formula	symmetry	functional	resistivity times mean free path along worst axis [×10⁻¹⁶ Ω m²]
Mg-Zr compound MgZr	P4/nmm	DFT (r2SCAN)	25.3